| formula | space group | theory | volume of the conventional unit cell (hexagonal axes) [Å³] | number of atoms in the cell |
|---|---|---|---|---|
| BiSbAs2 | R3m | r2SCAN | 332.6 | 12 |